Computed values

r2SCAN+rVV10 gives ScAlSe3 (Pnma) (at 600 K) a cubic anharmonic force as a percentage of the harmonic force at classical thermal displacements of 25, a percent 4-phonon contribution to τ⁻¹ of heat-carrying phonons of 13 and a percentage of lattice thermal conductivity from wave-like tunnelling of 4.
HSE06 predicts that the thorium hafnium selenide ThHf8Se18 (R-3m) has a calculated bandgap energy of 1.41 eV.
r²SCAN predicts that the lithium barium iridium oxide LiBa3IrO6 (C2/c) has an electron effective mass of 12.00 m_0.
r2SCAN with the coupling to phonons predicts that the scandium tungsten carbide ScW2C3 (R-3m) has a Sommerfeld constant γ from r2SCAN of 13.57 mJ/(mol K²).
PBEsol+SOC predicts that the Fe-Co-Al compound FeCoAl2 (P4/mmm) has a DOS near EF (about ±0.2 eV) of 0.743 states/eV per atom, a maximum local spin moment of 0.546 μ_B and a highest atom-resolved orbital moment mL in absolute value of 0.031 μ_B.
r2SCAN+rVV10 predicts that the cadmium indium chloride CdIn2Cl4 (Pbam) has an electron effective mass of 0.52 m_0.
r2SCAN and r2SCAN+rVV10 predicts that ScPSe2S2 (P-1) has a highest polar longitudinal optical phonon frequency of 599 cm⁻¹.
r²SCAN gives the (001) surface plane of Yb-Pd-Al compound YbPdAl (Pnma) (top layer Yb, then Pd) a mean tensile surface stress (τ11 + τ22)/2 of 1.2 N/m.